Computed values

MoReS2Se2 [Cm] was studied in LDA (VWN), where its density of states within about 0.4 eV of the Fermi level equals 0.396 states/eV per atom.

cubic Tl2ZrF6 [No. 225] was studied in r²SCAN+rVV10, where its net magnetic moment equals 0.0 μB per atom.

hexagonal Zr2Mo3Fe [No. 194] was studied in DFT-r2SCAN, where its volume equals 17 Å³ per atom.

Within revPBE, AgCuSn2 [P-3m1] is found to have an elastic Debye temperature of 199.4 K.